Calculated properties

| compound | symmetry | system | method | remark | result |
|---|---|---|---|---|---|
| LiAgV2O4F4 | #13 | mobile holes (h⁺) | r2SCAN with spin–orbit coupling | The holes are so heavy that they may hop rather than move in bands, which the calculation assumes | thermoelectric power (TEP) at 900 K with doping of 1e+18 per cubic centimetre 900 uV/K; thermoelectric power (TEP) at 900 K with doping of 1e+19 per cubic centimetre 704 uV/K; thermoelectric power (TEP) at 900 K with doping of 1e+20 per cubic centimetre 506 uV/K; thermoelectric power (TEP) at 900 K with doping of 1e+21 per cubic centimetre 308 uV/K |
| GaAlN2 | Pmc21 | Mg on Ga's site | DD-RSH-CAM | further charges may be stable | (0/−1) CTL above the VBM 1.06 eV; (0/−1) CTL below the CBM 3.96 eV |
| Hf2MnFe3 | #166 | - | r2SCAN meta-GGA | - | Fermi-level DOS including spin-orbit effects 0.39 per eV per atom; cohesive energy including spin-orbit coupling 5.08 eV/atom |
| ZnPo | P63mc | - | r2SCAN+rVV10 | - | valence-band separation E_v1 − E_v2 0.00 eV |